With r2SCAN meta-GGA, we obtain for Sr3Au2Sn3 [Cmcm] a 44 component of the elastic stiffness tensor in Voigt notation of 26.0 GPa, a 55 component of the elastic stiffness tensor in Voigt notation of 36.8 GPa and a 66 component of the elastic stiffness tensor in Voigt notation of 29.4 GPa.

With r2SCAN meta-GGA, we obtain for In₂Sr₂Ba₃ [R3̄m] a ρ × λ (worst axis) of 52.0 ×10⁻¹⁶ Ω m² and a spin polarization of the current of 55 %.

Calculations on gamma-CuMoO4 [P-1] with r2SCAN meta-GGA yield a 45 component of the elastic stiffness tensor in Voigt notation of 10.1 GPa, a 46 component of the elastic stiffness tensor in Voigt notation of 4.0 GPa and a 56 component of the elastic stiffness tensor in Voigt notation of 12.0 GPa.

Calculations on CeMg2Si2-type Pd₂BaAs₂ with r2SCAN + SOC (remark: The undoped crystal's own electrons and holes change the coefficient by 10 μV/K or more up to 10²¹ per cm³ at 300 K, up to 10²¹ at 600 K and up to 10²¹ at 900 K, and the second set's often at heavier doping and lower temperature too. Those values, of which some even have their sign reversed, hang on the overlap, and on giving electrons and holes the same relaxation time. r2SCAN can close a real gap) yield a S (undoped, 300 K) of -8 μV/K, a S (undoped, 600 K) of -12 μV/K and a S (undoped, 900 K) of -16 μV/K.

With DFT (PBEsol), we obtain for LiSr₂O₂Br [R3̄m] a lowest optical phonon frequency at Γ (imaginary shown as negative) of 52.15 1/cm, a ⟨ε_∞⟩ of 3.357, an isotropically averaged refractive index n(λ → ∞) of 1.832 and a double refraction (n_e − n_o) of -0.111.

With r2SCAN meta-GGA, we obtain for the neutral Se vacancy (VSe) in orthorhombic perovskite CuSeO₃ (Se-rich) a defect formation energy without geometry optimisation of 7.57 eV and a change in total magnetization of 0.0 μ_B.

Calculations on PaBr3 [P-1] with r2SCAN+rVV10 shifted to the HSE06 gap yield a zero-frequency electronic refractive index of 2.28, an ε_inf of 5.18, a n at 589 nm of 1.98, a birefringence Δn at long wavelengths of 0.461, a Δn at 589 nm of 0.451 and an optical absorption edge at 1 μm⁻¹ (direct transitions only) of 1.09 eV.

Calculations on Ba5GaSi2 [I4/mcm] with r2SCAN meta-GGA yield an unscreened plasma frequency of 1.46 eV, a root mean square (RMS) electron velocity on the Fermi surface of 2.51 ×10⁵ m/s, a product of resistivity and mean free path of 67.0 ×10⁻¹⁶ Ω m², an ω_p,min of 1.02 eV, a largest principal value of ω_p of 1.64 eV and a product of resistivity and electron mean free path along the most favourable axis of 56.6 ×10⁻¹⁶ Ω m².

Calculations on Zn₃LaP₃ [P6₃/m] with r2SCAN meta-GGA yield an electron Fröhlich coupling constant of 0.730, a stabilisation energy of the electron polaron of 21 meV, a polaronic electron mass of 0.52 m_0, a hole polaron coupling constant (Froehlich alpha) of 0.610, a binding energy E_pol of a hole polaron of 17 meV and a h⁺ polaron eff. mass of 0.34 m_0.

Calculations on Pb₂CaI₆ [C2/m] with rVV10 yield a lowest optical phonon frequency at Γ (imaginary shown as negative) of 16.10 1/cm.

With r2SCAN+D3(BJ), we obtain for SnHf₂S₄Te₂ [P3m1] an average DOS within approximately ±0.2 eV of the Fermi level of 0.183 states/eV per atom.

Calculations on GaInTeO₆ [P3̄1c] with r2SCAN meta-GGA yield a magnitude of the O quadrupole coupling constant of 6.93 MHz and a highest zero-field quadrupole resonance frequency of the O nuclei of 1.88 MHz.